zinc-blende beryllium selenide by GFN1-xTB (tight binding) => volume of the unit cell (8 atoms) 136.1 Å³
Zn2C (Fm-3m) by LDA => volume of the unit cell (Z = 4) 129.5 Å³
NaCl-type calcium sulfide by PET-OMAD-S (machine-learned potential) => volume of the unit cell (Z = 4) 178.7 Å³, volume per atom 22.34 Å³
InGa3AlSb5 (Cm) by HSE06 => volume of the unit cell 603.3 Å³, number of formula units Z 2
orthorhombic MnCoGe by SevenNet-l3i5 (machine-learned potential) => volume of the unit cell (Z = 4) 156.0 Å³
MgCd3S4 (P-4m2) by r2SCAN => volume of the unit cell 196.9 Å³, number of formula units Z 1
MnPbSb2O8 (Cmmm) by HSE06 => volume of the unit cell (Z = 2) 301.9 Å³
TaCu (Pm-3m) by PBEsol => volume of the unit cell (Z = 1) 29.30 Å³